compound  symmetry  functional  result
AlCu3  P63/mmc, hexagonal  r²SCAN  volume of the conventional unit cell (8 atoms) 96.50 Å³; volume per atom 12.06 Å³
Pt2Rh  P-3m1, trigonal  HSE06  volume of the unit cell 43.84 Å³; number of formula units Z 1; volume per atom 14.61 Å³
HgTeO3  P-1  r2SCANh  cell volume (20 atoms) 316.4 Å³
Al7Cu5Hf  Imm2, orthorhombic  r²SCAN  cell volume V (26 atoms) 365.3 Å³
InAlCl4  P212121  r²SCAN  cell volume 737.5 Å³; number of formula units Z 4
Ge5Sn3  P21/m, monoclinic  r²SCAN  unit cell volume 436.6 Å³; number of formula units Z 2
BaO8RuS2  P-3, trigonal  HSE06  volume of the unit cell (12 atoms) 162.5 Å³
Ge2Si  P43212, tetragonal  HSEsol  unit cell volume (12 atoms) 231.7 Å³; volume per atom 19.31 Å³